Calculated properties

1. Sc2HfCo9 (space group R-3m): DFT (r2SCAN) Sc 3d partial density of states at the Fermi level per eV per Sc atom 0.46, Hf 5d partial density of states at the Fermi level per eV per Hf atom 0.73, Co 3d partial density of states at the Fermi level per eV per Co atom 1.20
2. Hf3NiPd3As4 (space group Pm): DFT (r2SCAN) Hf 5d partial density of states at the Fermi level per eV per Hf atom 0.16, Ni 3d partial density of states at the Fermi level per eV per Ni atom 0.10, Pd 4d partial density of states at the Fermi level per eV per Pd atom 0.053, As 4s partial density of states at the Fermi level per eV per As atom 0.004, As 4p partial density of states at the Fermi level per eV per As atom 0.049
3. Ba2MgAl3Sn4 (space group P-4m2): DFT (r2SCAN) Ba 5d partial density of states at the Fermi level per eV per Ba atom 0.22, Al 3p partial density of states at the Fermi level per eV per Al atom 0.24, Sn 5s partial density of states at the Fermi level per eV per Sn atom 0.052, Sn 5p partial density of states at the Fermi level per eV per Sn atom 0.22
4. calcium diazenide (space group C2/c): DFT (r2SCAN) Ca 3d partial density of states at the Fermi level per eV per Ca atom 0.076, N 2p partial density of states at the Fermi level per eV per N atom 0.20
5. La6P5 (space group C2/m): r2SCAN+rVV10 La 5d partial density of states at the Fermi level per eV per La atom 0.61, La 4f partial density of states at the Fermi level per eV per La atom 0.049, P 3p partial density of states at the Fermi level per eV per P atom 0.054
6. TiPdCuAl (space group F-43m): DFT (r2SCAN) Ti 3d partial density of states at the Fermi level per eV per Ti atom 1.07, Pd 4d partial density of states at the Fermi level per eV per Pd atom 0.18, Cu 3d partial density of states at the Fermi level per eV per Cu atom 0.16, Al 3p partial density of states at the Fermi level per eV per Al atom 0.25
7. BaAgCuCl5 (space group C2/c): r2SCAN+U+rVV10 Ag 4d partial density of states at the Fermi level per eV per Ag atom 0.38, Ba 5d partial density of states at the Fermi level per eV per Ba atom 0.015, Cu 3d partial density of states at the Fermi level per eV per Cu atom 0.67, Cl 3p partial density of states at the Fermi level per eV per Cl atom 0.18
8. WCr2Ni9 (space group P4/mmm): DFT (r2SCAN) W 5d partial density of states at the Fermi level per eV per W atom 0.99, Cr 3d partial density of states at the Fermi level per eV per Cr atom 1.29, Ni 3d partial density of states at the Fermi level per eV per Ni atom 0.62
9. Sc6PdSi2 (space group P-62m): DFT (r2SCAN) Sc 3d partial density of states at the Fermi level per eV per Sc atom 0.66, Pd 4d partial density of states at the Fermi level per eV per Pd atom 0.16, Si 3p partial density of states at the Fermi level per eV per Si atom 0.20
10. Co3Pd4 (space group C2/m): DFT (r2SCAN) Co 3d partial density of states at the Fermi level per eV per Co atom 0.89, Pd 4d partial density of states at the Fermi level per eV per Pd atom 0.36
11. Fe2Pd9Ag (space group P4/mmm): DFT (r2SCAN) Fe 3d partial density of states at the Fermi level per eV per Fe atom 0.47, Pd 4d partial density of states at the Fermi level per eV per Pd atom 0.70, Ag 4d partial density of states at the Fermi level per eV per Ag atom 0.11
12. Ca2PdGe (space group Amm2): DFT (r2SCAN) Ca 3d partial density of states at the Fermi level per eV per Ca atom 0.38, Pd 4d partial density of states at the Fermi level per eV per Pd atom 0.27, Ge 4s partial density of states at the Fermi level per eV per Ge atom 0.009, Ge 4p partial density of states at the Fermi level per eV per Ge atom 0.82
13. KCeCoSe3 (space group Cmcm): r2SCAN+rVV10 Ce 5d partial density of states at the Fermi level per eV per Ce atom 0.052, Ce 4f partial density of states at the Fermi level per eV per Ce atom 2.09, Co 3d partial density of states at the Fermi level per eV per Co atom 0.20, Se 4p partial density of states at the Fermi level per eV per Se atom 0.016
14. HgCd2In2Br6 (space group P2/m): r2SCAN+rVV10 Hg 5d partial density of states at the Fermi level per eV per Hg atom 0.001, Cd 4d partial density of states at the Fermi level per eV per Cd atom 0.00, In 5s partial density of states at the Fermi level per eV per In atom 0.040, In 5p partial density of states at the Fermi level per eV per In atom 0.088, Br 4p partial density of states at the Fermi level per eV per Br atom 0.007
15. Y3Mg3RhZn2 (space group P-62m): DFT (r2SCAN) Y 4d partial density of states at the Fermi level per eV per Y atom 2.02, Rh 4d partial density of states at the Fermi level per eV per Rh atom 0.56, Zn 3d partial density of states at the Fermi level per eV per Zn atom 0.019
16. YSn3S6 (space group P21/m): DFT (r2SCAN) Y 4d partial density of states at the Fermi level per eV per Y atom 0.19, Sn 5s partial density of states at the Fermi level per eV per Sn atom 0.27, Sn 5p partial density of states at the Fermi level per eV per Sn atom 0.088, S 3p partial density of states at the Fermi level per eV per S atom 0.23